r2SCAN predicts that the 237Np Mössbauer parameters of Np3As4 (I-43d) has an isomer shift at Np nuclei (NpAl2 standard) of 11 mm/s.